Calculated properties

formula & symmetry & functional & result \\
\hline
half-Heusler CdLiSb & - & PBEsol & volume of the unit cell 290.0 Å³; number of atoms in the cell 12; volume per atom 24.16 Å³ \\
gamma-GaSe & R3m & SevenNet-l3i5+D3(BJ) (machine-learned potential) & unit cell volume (hexagonal axes) 294.5 Å³; number of formula units Z 6 \\
half-Heusler SnNiTh & - & r2SCAN & unit cell volume (12 atoms) 282.5 Å³ \\
AlInGa2As4 & Pm & revPBE+D3(BJ) & unit cell volume 190.5 Å³; number of formula units Z 1; volume per atom 23.81 Å³ \\